Simulation summary

## Ru(0001) on Bi2O3(010) (bismite structure)
r²SCAN+rVV10 results
interfacial distance: 1.45 Å